Simulation summary

Re2Al (No. 139) by r²SCAN => abs(CQ) for Al 0.923 MHz, max. NQR freq. (Al) 0.277 MHz
Na4NiTeO6 (No. 2), temperature: 600 K by r2SCAN+U => median mean free path (MFP) of heat-conducting phonons 6.6 nm, κ-weighted median phonon speed 3.2 km s⁻¹, median relaxation time of heat-carrying phonons 2.1 ps
La2Rh5C3 (No. 127) by r²SCAN => ħω_p 2.20 eV, square root of the mean-square Fermi velocity 2.24 ×10⁵ m/s, ρ0λ product 25.4 ×10⁻¹⁶ Ω m², minimum plasma frequency 2.07 eV, maximum plasma frequency 2.45 eV, ρλ product along the best axis 21.0 ×10⁻¹⁶ Ω m²
U2RuPt3Si4 (P-4m2) by r²SCAN => Vzz(Ru) -10.7 ×10²¹ V/m², EFG asymmetry parameter η at the Ru site 0.00, abs(CQ) for Ru 119 MHz, max. NQR freq. (Ru) 35.7 MHz
Sc4Ag3Au2 (No. 164) by r²SCAN => resistivity–mean free path product along the worst axis 19.5 ×10⁻¹⁶ Ω m²
Ti5GeSi2 (No. 40), neutral antisite Ti on the Ge sublattice (TiGe), 32 atoms per supercell by HSE => DOS near EF (about ±0.4 eV) 0.471 states/eV per atom
Ca2Pd4AgSn3 (No. 115) by r²SCAN => unscreened intraband plasma energy 5.04 eV, smallest principal Drude plasma energy ħω_p 4.07 eV, lowest plasmon energy ħω_pl 11.08 eV, plasmonic quality factor −ε1/ε2 at 633 nm 1.1, solar energy absorption of an opaque layer 32 %, T_vis of a 10 nm film 48 %
ordered Cd0.75Hg0.25O (No. 221) by r²SCAN => mean atomic volume 13.4 Å³ per atom
W4Mo5 (No. 139) by r²SCAN => partial DOS of W 5d states at EF per eV and W atom 0.34, partial DOS of Mo 4d states at EF per eV and Mo atom 0.41
Ti(0001)/YScO3(100) by r2SCAN+rVV10 => shortest nearest-neighbor distance across the interface 1.90 angstrom, interface dipole barrier 2.24 eV
Hf4NiGa (No. 124) by r²SCAN => mean atomic volume 18.7 Å³ per atom
C12H12CaN2O8 (No. 14), vacant C site (VC), Wyckoff position 4e at (0.28, 0.58, 0.06) by HSE => E(+/0) - E_VBM 0.21 eV, E_CBM - E(+/0) 3.67 eV, E(0/-) - E_VBM 2.62 eV, E_CBM - E(0/-) 1.27 eV